tellurium dioxide (TeO2) (space group No. 5), (100)-plane biaxial strain: +3% by PET-OMAD-S+D3(BJ) (machine-learned potential) (remark: doubtful: it relaxed to a cell whose proportions differ from the given one's by over 8%) => strain-induced change in total energy 6.219 meV per atom, mean in-plane stress σ∥ (positive = tensile) 2.255 GPa
Al4MoC3 (space group No. 160) by r2SCAN => volume 12.2 Å³/atom